Simulation summary

formula	symmetry	method	result
zinc-blende GaSb	F4̄3m	PBE	conventional cell volume (Z = 4) 239.5 Å³
La6Zn4AlIn	I4/mmm	r2SCAN+SOC	conventional cell volume 658.1 Å³; number of formula units Z 2
BaCaRh₆Ge₄	P6/mmm	r2SCAN	conventional cell volume 212.4 Å³; number of formula units Z 1; volume per atom 17.70 Å³
BaCr₅Fe₃	Amm2	r2SCAN	conventional cell volume (Z = 4) 665.3 Å³
NiMn₂O₆	P3̄1m	r2SCAN	conventional cell volume 82.80 Å³; number of atoms in the cell 9
Ga5P4Sb	Imm2	PBE	conventional cell volume 448.6 Å³; number of formula units Z 2
zinc-blende PbTe	-	revPBE+D3(BJ)	conventional cell volume (8 atoms) 378.4 Å³; volume per atom 47.30 Å³
Bi4Se3S3	Pmc21	r2SCAN+rVV10	conventional cell volume 531.8 Å³; number of formula units Z 2
W₂N	I4₁/amd	PET-OMat-S (machine-learned potential)	conventional cell volume (Z = 4) 147.1 Å³; volume per atom 12.26 Å³
MoCoPt2	P4/mmm	PBEsol	conventional cell volume 55.29 Å³; number of formula units Z 1
Ta₂MoWN₂	P2₁/m	r2SCAN	conventional cell volume 149.2 Å³; number of formula units Z 2
As2YB3N6	P3m1	PBE+D3(BJ)	conventional cell volume 140.5 Å³; number of formula units Z 1
Pd₄AgAu₃	R3̄m	EAM (force field)	conventional cell volume (hexagonal axes) 378.5 Å³; number of formula units Z 3
Ag₂TeI₆	P3̄1m	vdW-DF3-opt1	conventional cell volume 313.9 Å³; number of formula units Z 1
Al₅P₃Sb₂	R3m	HSE06	conventional cell volume (hexagonal axes) 713.9 Å³; number of formula units Z 3
Fe₄CoPt₅	P4/mmm	PBEsol	conventional cell volume 133.3 Å³; number of formula units Z 1
Ag2ZnGeS4	Pmn21	HSE06	conventional cell volume 348.8 Å³; number of formula units Z 2
Mg9InSn2	P4/mmm	SevenNet-0 (machine-learned potential)	conventional cell volume (12 atoms) 273.4 Å³
NaAsS₂	C2/c	PBEsol	conventional cell volume (16 atoms) 346.9 Å³
KLiCu₂Cl₄	I222	PBEsol	conventional cell volume 367.3 Å³; number of formula units Z 2
Pt₈Al	Cmmm	r2SCAN	conventional cell volume 541.8 Å³; number of formula units Z 4; volume per atom 15.05 Å³
MgTe	F-43m	HSE06	conventional cell volume 270.5 Å³; number of atoms in the cell 8
Mg₃S₂Te	P3̄m1	optB88-vdW	conventional cell volume (12 atoms) 252.1 Å³
Hf₄TiNbN₆	P3m1	PBEsol	conventional cell volume (12 atoms) 130.5 Å³; volume per atom 10.87 Å³